First-principles data

BaY2CoO5 (P21/c), temperature: 300 by r2SCAN+U (remark: without scattering by spins) -> lattice thermal conductivity in its best direction at 300 K by the Boltzmann equation in r2SCAN+U 3.22 W/(m K), mean lattice thermal conductivity with one isotope of each element at 300 K by the Boltzmann equation in r2SCAN+U 2.73 W/(m K), lattice thermal conductivity along a at 300 K by the Boltzmann equation in r2SCAN+U 3.22 W/(m K), lattice thermal conductivity along b at 300 K by the Boltzmann equation in r2SCAN+U 2.58 W/(m K), lattice thermal conductivity along c at 300 K by the Boltzmann equation in r2SCAN+U 2.39 W/(m K)
Li4CrCl6F (R3m), temperature: 300 by r2SCAN+U (remark: without scattering by spins) -> lattice thermal conductivity in its best direction at 300 K by the Boltzmann equation in r2SCAN+U 2.84 W/(m K), mean lattice thermal conductivity with one isotope of each element at 300 K by the Boltzmann equation in r2SCAN+U 2.09 W/(m K), lattice thermal conductivity along a at 300 K by the Boltzmann equation in r2SCAN+U 1.70 W/(m K), lattice thermal conductivity along b at 300 K by the Boltzmann equation in r2SCAN+U 1.70 W/(m K), lattice thermal conductivity along c at 300 K by the Boltzmann equation in r2SCAN+U 2.84 W/(m K)
Co2Ge3O8 (Pmn2_1), temperature: 300 by r2SCAN+U (remark: without scattering by spins) -> lattice thermal conductivity in its best direction at 300 K by the Boltzmann equation in r2SCAN+U 13.09 W/(m K), mean lattice thermal conductivity with one isotope of each element at 300 K by the Boltzmann equation in r2SCAN+U 11.00 W/(m K), lattice thermal conductivity along a at 300 K by the Boltzmann equation in r2SCAN+U 11.53 W/(m K), lattice thermal conductivity along b at 300 K by the Boltzmann equation in r2SCAN+U 13.09 W/(m K), lattice thermal conductivity along c at 300 K by the Boltzmann equation in r2SCAN+U 7.95 W/(m K)